First-principles data

Crystal; Space group; Functional; HSE06 gap pressure coefficient ∂E_g/∂p [meV per GPa]; Volume deformation potential a_V of the HSE06 bandgap [eV]
rhombohedral CsSiI3; R3m, #160; HSE06, on r2SCAN+rVV10's cells; -427.3; 5.40